compound	symmetry	theory	result
GdCuS₂	P2₁/c	DFT (r2SCAN)	volume of the unit cell 303.0 Å³; number of formula units Z 4; volume per atom 18.94 Å³
Fe₆SnSi	P4/mmm	DFT (r2SCAN)	volume of the conventional unit cell 101.1 Å³; number of formula units Z 1
Sc₃CuSiS₇	P6₃	MACE-MPA-0+D3(BJ) (machine-learned potential)	unit cell volume 424.4 Å³; number of formula units Z 2; volume per atom 17.68 Å³
In₂GaAl₂N₅	I4̄m2	r²SCAN+D3(BJ)	unit cell volume 247.8 Å³; number of formula units Z 2; volume per atom 12.39 Å³
Gd₃Al₂	P4₂/mnm	DFT (r2SCAN)	conventional cell volume (Z = 4) 530.6 Å³
Ra₂LuTaO₆	R3̄m	PBE0	cell volume (hexagonal axes) 916.2 Å³; number of formula units Z 6
In3Ga2AlP6	Pm	DFT (r2SCAN)	unit-cell volume 274.4 Å³; number of formula units Z 1; volume per atom 22.87 Å³
AmOBr	P4/nmm	DFT (r2SCAN)	volume of the conventional unit cell 131.5 Å³; number of atoms in the cell 6
Li₂GaAlO₄	Pc	MACE-MPA-0+D3(BJ) (machine-learned potential)	volume of the unit cell 169.1 Å³; number of atoms in the cell 16
SnPb2CGe2	P3m1	rev-vdW-DF2	cell volume (Z = 1) 152.0 Å³; volume per atom 25.34 Å³
Zr₄GeTe₅	C2/m	r²SCAN+rVV10	unit-cell volume (Z = 2) 550.2 Å³
PtZn₂	Fm3̄m	DFT (PBE)	unit cell volume (12 atoms) 213.5 Å³
InAlS₂	I4/mcm	DFT (r2SCAN)	cell volume 365.1 Å³; number of formula units Z 4; volume per atom 22.82 Å³
Y₃Sc₂InSb₆	P3m1	DFT (PBEsol)	unit cell volume 325.4 Å³; number of atoms in the cell 12
CrSb₂O₆	P4₂/mnm	DFT (PBEsol)	cell volume (Z = 2) 208.5 Å³
La₃CuO₄N	C2/m	DFT (r2SCAN)	volume of the unit cell 268.7 Å³; number of formula units Z 2